Compound & Space group & Case & Functional & Remark & Result \\
\hline
hexagonal La2O2S & P-3m1 & - & LDA & - & hole eff. mass (directional harmonic avg.) 1.516 m₀ \\
Ac2CdO4 & I4/mmm & - & r²SCAN with independent particles and HSE06's gap, where absorption reaches 1 per μm & by direct transitions alone, 1.96 eV above the indirect gap & absorption onset (α = 1 μm⁻¹) 3.14 eV \\
InGaSSe & P63mc & atomically thin sheet, 2-layer & PBE+D3(BJ) & - & cleavage energy 0.30 J/m2 \\
LiSc2Mg2Ti2C & R-3m & - & r2SCAN & - & calculated bandgap energy 0.00 eV \\